Computed values

Crystal	Space group	Functional	Local magnetic moment on In [μB]
monoclinic Sr8Ir2In	C2/m	r²SCAN	0.06